Q: What does r2SCAN meta-GGA give for antiperovskite Sr3SnO?
A: The cell volume (Z = 1) is 136.3 Å³ and the volume per atom is 27.26 Å³.

Task: estimate the DFT (PBEsol) result for MgLa2TaO6 (space group #148).
Answer: volume of the conventional unit cell (hexagonal axes) 375.3 Å³ and number of formula units Z 3

Task: estimate the BEEF-vdW result for VReFe4 (space group #216) (remark: doubtful).
Answer: unit-cell volume 287.3 Å³ and number of formula units Z 4

Task: estimate the DFT (PBEsol) result for Ti2CN (space group #123).
Answer: conventional cell volume 38.28 Å³ and number of formula units Z 1

Q: What does PET-OMat-S (machine-learned potential) give for SrMgPd2Ga (space group #119)?
A: The unit cell volume (10 atoms) is 215.1 Å³ and the volume per atom is 21.51 Å³.

Task: estimate the r2SCAN meta-GGA result for Cd4P2I3 (space group #61).
Answer: unit cell volume (72 atoms) 2118 Å³ and volume per atom 29.42 Å³

Task: estimate the DFT-LDA result for Sc6Zn5In (space group #65).
Answer: cell volume V 427.0 Å³ and number of formula units Z 2

Task: estimate the rev-vdW-DF2 result for Sc3S2 (space group #166).
Answer: cell volume (hexagonal axes, 15 atoms) 289.2 Å³